1. Na2Cd2OTe2 in I4/mmm: r²SCAN, harmonic ratio of the lowest phonon gap's upper edge to its lower (1 if there is no gap) by r2SCAN 1.12, zero-point energy by r2SCAN 24.6 meV per atom, vibrational entropy at 298 K by r2SCAN 290.5 J/(mol K)
2. potassium nickel fluoride (KNiF5) in Pna2_1: r²SCAN, harmonic ratio of the lowest phonon gap's upper edge to its lower (1 if there is no gap) by r2SCAN 1.18, zero-point energy by r2SCAN 57.0 meV per atom, vibrational entropy at 298 K by r2SCAN 175.0 J/(mol K)
3. tantalum cobalt boride (Ta2CoB2) in P4/mbm: r²SCAN, harmonic ratio of the lowest phonon gap's upper edge to its lower (1 if there is no gap) by r2SCAN 1.77, zero-point energy by r2SCAN 63.0 meV per atom, vibrational entropy at 298 K by r2SCAN 105.0 J/(mol K)
4. K2MgGeTe4 in I-42m, element: K: r²SCAN+rVV10, harmonic ratio of the lowest phonon gap's upper edge to its lower (1 if there is no gap) by r2SCAN 1.37, zero-point energy by r2SCAN 22.4 meV per atom, vibrational entropy at 298 K by r2SCAN 344.8 J/(mol K), mean frequency of K's vibrations by r2SCAN 105 cm⁻¹, mean force constant of K by r2SCAN 27 N/m, root-mean-square displacement of K along one axis at 0 K by r2SCAN 0.0673 Å
5. vanadium cobalt silicide (VCoSi) in Pnma: r²SCAN, harmonic ratio of the lowest phonon gap's upper edge to its lower (1 if there is no gap) by r2SCAN 1.33, zero-point energy by r2SCAN 53.5 meV per atom, vibrational entropy at 298 K by r2SCAN 63.0 J/(mol K)
6. orthorhombic LiO2: r²SCAN, harmonic ratio of the lowest phonon gap's upper edge to its lower (1 if there is no gap) by r2SCAN 2.18, zero-point energy by r2SCAN 72.7 meV per atom, vibrational entropy at 298 K by r2SCAN 54.6 J/(mol K), harmonic heat capacity per volume at 298 K by r2SCAN 3.51 MJ/(m³·K)
7. zinc beryllium telluride (Zn3BeTe4) in P6_3mc: r²SCAN+rVV10, harmonic ratio of the lowest phonon gap's upper edge to its lower (1 if there is no gap) by r2SCAN 1.16, zero-point energy by r2SCAN 30.5 meV per atom, vibrational entropy at 298 K by r2SCAN 296.0 J/(mol K)
8. Hg4TeSe2S in I-42m: r²SCAN, harmonic ratio of the lowest phonon gap's upper edge to its lower (1 if there is no gap) by r2SCAN 1.15, zero-point energy by r2SCAN 19.4 meV per atom, vibrational entropy at 298 K by r2SCAN 408.8 J/(mol K)